Calculated properties

DFT-r2SCAN predicts that Mg₅CuAu₄ [P4/mmm] (remark: metallic, and in good metals electrons carry most of the heat) has a bulk over shear modulus of 2.60, a longitudinal sound speed of 3.77 km/s, a transverse sound speed of 1.90 km/s, a mean sound speed of 2.13 km/s, a Debye temperature of 247 K and a minimum lattice thermal conductivity of 0.64 W/(m K).
r2SCAN+rVV10 gives Ge5F12 [P21/c] a bulk over shear modulus of 1.32, a longitudinal sound speed of 3.16 km/s, a transverse sound speed of 1.94 km/s, a mean sound speed of 2.14 km/s, a Debye temperature of 263 K and a minimum lattice thermal conductivity of 0.67 W/(m K).
DFT-r2SCAN predicts that high-temperature barium germanate has a bulk over shear modulus of 2.13, a longitudinal sound speed of 4.25 km/s, a transverse sound speed of 2.28 km/s, a mean sound speed of 2.55 km/s, a Debye temperature of 295 K and a minimum lattice thermal conductivity of 0.74 W/(m K).
DFT-r2SCAN gives Ca₂Mn₂N₃ [C2/m] (remark: metallic, and in good metals electrons carry most of the heat) a bulk over shear modulus of 1.70, a longitudinal sound speed of 6.84 km/s, a transverse sound speed of 3.93 km/s, a mean sound speed of 4.36 km/s, a Debye temperature of 548 K and a minimum lattice thermal conductivity of 1.5 W/(m K).
DFT-r2SCAN predicts that Y₅Mg₄Al₄ [I4/m] (remark: metallic, and in good metals electrons carry most of the heat) has a bulk over shear modulus of 2.17, a longitudinal sound speed of 5.22 km/s, a transverse sound speed of 2.79 km/s, a mean sound speed of 3.11 km/s, a Debye temperature of 317 K and a minimum lattice thermal conductivity of 0.70 W/(m K).
DFT-r2SCAN gives gadolinium trihydride [P6₃/mmc] a bulk over shear modulus of 1.49, a longitudinal sound speed of 4.89 km/s, a transverse sound speed of 2.91 km/s, a mean sound speed of 3.22 km/s, a Debye temperature of 444 K and a minimum lattice thermal conductivity of 1.3 W/(m K).
DFT-r2SCAN gives Sn₂Nb₂O₇ [Fd-3m] a bulk over shear modulus of 1.78, a longitudinal sound speed of 6.71 km/s, a transverse sound speed of 3.80 km/s, a mean sound speed of 4.23 km/s, a Debye temperature of 527 K and a minimum lattice thermal conductivity of 1.4 W/(m K).
DFT-r2SCAN gives Y₂Ag₂Si₃ [Cmcm] (remark: metallic, and in good metals electrons carry most of the heat) a bulk over shear modulus of 1.67, a longitudinal sound speed of 5.60 km/s, a transverse sound speed of 3.23 km/s, a mean sound speed of 3.59 km/s, a Debye temperature of 399 K and a minimum lattice thermal conductivity of 0.94 W/(m K).
DFT-r2SCAN gives Ba₈PdPt₂Au [P2/m] (remark: metallic, and in good metals electrons carry most of the heat) a bulk over shear modulus of 2.43, a longitudinal sound speed of 2.47 km/s, a transverse sound speed of 1.27 km/s, a mean sound speed of 1.43 km/s, a Debye temperature of 119 K and a minimum lattice thermal conductivity of 0.22 W/(m K).
DFT-r2SCAN gives LaMgFe₂Al₇ [Pbam] (remark: metallic, and in good metals electrons carry most of the heat) a bulk over shear modulus of 1.35, a longitudinal sound speed of 6.52 km/s, a transverse sound speed of 3.98 km/s, a mean sound speed of 4.40 km/s, a Debye temperature of 507 K and a minimum lattice thermal conductivity of 1.2 W/(m K).
DFT-r2SCAN predicts that Ni2GaGe3 [C2221] (remark: metallic, and in good metals electrons carry most of the heat) has a bulk over shear modulus of 1.79, a longitudinal sound speed of 5.36 km/s, a transverse sound speed of 3.04 km/s, a mean sound speed of 3.38 km/s, a Debye temperature of 412 K and a minimum lattice thermal conductivity of 1.1 W/(m K).
DFT-r2SCAN predicts that LuCuS₂ [P3m1] has a bulk over shear modulus of 2.12, a longitudinal sound speed of 4.60 km/s, a transverse sound speed of 2.47 km/s, a mean sound speed of 2.76 km/s, a Debye temperature of 306 K and a minimum lattice thermal conductivity of 0.74 W/(m K).
r2SCAN+rVV10 predicts that Ta₂CSe₂ [R-3m] (remark: metallic, and in good metals electrons carry most of the heat) has a bulk over shear modulus of 1.70, a longitudinal sound speed of 3.50 km/s, a transverse sound speed of 2.01 km/s, a mean sound speed of 2.23 km/s, a Debye temperature of 257 K and a minimum lattice thermal conductivity of 0.62 W/(m K).
r2SCAN+rVV10 gives C7H5AgN2 [P21/c] a bulk over shear modulus of 2.54, a longitudinal sound speed of 3.65 km/s, a transverse sound speed of 1.85 km/s, a mean sound speed of 2.08 km/s, a Debye temperature of 288 K and a minimum lattice thermal conductivity of 0.89 W/(m K).
r2SCAN+rVV10 predicts that C₈H₈N₄O₂S [Cc] has a bulk over shear modulus of 1.64, a longitudinal sound speed of 3.45 km/s, a transverse sound speed of 2.00 km/s, a mean sound speed of 2.22 km/s, a Debye temperature of 307 K and a minimum lattice thermal conductivity of 0.89 W/(m K).
DFT-r2SCAN gives K₂ZnSi [Cmcm] a bulk over shear modulus of 1.93, a longitudinal sound speed of 3.72 km/s, a transverse sound speed of 2.06 km/s, a mean sound speed of 2.30 km/s, a Debye temperature of 219 K and a minimum lattice thermal conductivity of 0.45 W/(m K).
DFT-r2SCAN predicts that CaRh₄Zn₈ [I4/mmm] (remark: metallic, and in good metals electrons carry most of the heat) has a bulk over shear modulus of 2.28, a longitudinal sound speed of 4.85 km/s, a transverse sound speed of 2.55 km/s, a mean sound speed of 2.85 km/s, a Debye temperature of 341 K and a minimum lattice thermal conductivity of 0.89 W/(m K).
DFT-r2SCAN gives A15 Nb3Os [Pm-3n] (remark: metallic, and in good metals electrons carry most of the heat) a bulk over shear modulus of 2.53, a longitudinal sound speed of 5.63 km/s, a transverse sound speed of 2.86 km/s, a mean sound speed of 3.21 km/s, a Debye temperature of 371 K and a minimum lattice thermal conductivity of 0.95 W/(m K).
DFT-r2SCAN predicts that KNaBe₂F₆ [C2/c] has a bulk over shear modulus of 1.83, a longitudinal sound speed of 5.42 km/s, a transverse sound speed of 3.05 km/s, a mean sound speed of 3.39 km/s, a Debye temperature of 438 K and a minimum lattice thermal conductivity of 1.2 W/(m K).
DFT-r2SCAN predicts that CaZr(AsO₄)₂ [I-4m2] has a bulk over shear modulus of 2.23, a longitudinal sound speed of 7.18 km/s, a transverse sound speed of 3.80 km/s, a mean sound speed of 4.25 km/s, a Debye temperature of 547 K and a minimum lattice thermal conductivity of 1.5 W/(m K).
DFT-r2SCAN gives ZrTa₂P [Cmcm] (remark: metallic, and in good metals electrons carry most of the heat) a bulk over shear modulus of 1.79, a longitudinal sound speed of 5.37 km/s, a transverse sound speed of 3.03 km/s, a mean sound speed of 3.37 km/s, a Debye temperature of 387 K and a minimum lattice thermal conductivity of 0.95 W/(m K).
DFT-r2SCAN predicts that Sc₆AuIn₅ [Cmmm] (remark: metallic, and in good metals electrons carry most of the heat) has a bulk over shear modulus of 2.01, a longitudinal sound speed of 4.40 km/s, a transverse sound speed of 2.40 km/s, a mean sound speed of 2.68 km/s, a Debye temperature of 286 K and a minimum lattice thermal conductivity of 0.66 W/(m K).
DFT-r2SCAN predicts that CdThMo₃O₁₂ [P6₃/m] has a bulk over shear modulus of 1.28, a longitudinal sound speed of 3.85 km/s, a transverse sound speed of 2.38 km/s, a mean sound speed of 2.62 km/s, a Debye temperature of 312 K and a minimum lattice thermal conductivity of 0.77 W/(m K).
r2SCAN+U gives AmMoO₄ [C2/c] a bulk over shear modulus of 2.17, a longitudinal sound speed of 4.97 km/s, a transverse sound speed of 2.65 km/s, a mean sound speed of 2.96 km/s, a Debye temperature of 376 K and a minimum lattice thermal conductivity of 1.0 W/(m K).